Task: estimate the PBEsol result for CdZn5S5Se (P3m1).
Answer: direction-averaged hole mass mh (harmonic mean) 0.413 m₀, arithmetic mean of the Voigt and Reuss shear moduli 28.61 GPa, Young's modulus (Voigt–Reuss–Hill average) 75.76 GPa, c11 110.0 GPa and c12 54.30 GPa

Task: estimate the TASK result for B3P2As (P3m1).
Answer: direction-averaged hole mass mh (harmonic mean) 0.219 m₀